Calculated properties

tetragonal K4Au2O (potassium gold oxide) (No. 139); r2SCAN, quasi-harmonic to first order; mean linear thermal expansion at 300 K by r2SCAN 31.1 10⁻⁶/K; mean Grüneisen parameter at 300 K by r2SCAN 1.20; thermal pressure coefficient at 300 K by r2SCAN 1.50 MPa/K
rhombohedral Li2EuBe2Ge2 (lithium europium beryllium germanide) (No. 166); r2SCAN+rVV10, quasi-harmonic to first order; mean linear thermal expansion at 300 K by r2SCAN 14.8 10⁻⁶/K; mean linear thermal expansion from 300 to 1000 K by r2SCAN 16.4 10⁻⁶/K; mean Grüneisen parameter at 300 K by r2SCAN 1.07; thermal pressure coefficient at 300 K by r2SCAN 2.29 MPa/K
CuAu-ordered CuInS2; r2SCAN, quasi-harmonic to first order; mean linear thermal expansion at 300 K by r2SCAN 9.3 10⁻⁶/K; mean linear thermal expansion from 300 to 1000 K by r2SCAN 10.1 10⁻⁶/K; mean Grüneisen parameter at 300 K by r2SCAN 1.13; thermal pressure coefficient at 300 K by r2SCAN 2.02 MPa/K; thermal expansion along a at 300 K by r2SCAN 9.6 10⁻⁶/K; thermal expansion along b at 300 K by r2SCAN 9.6 10⁻⁶/K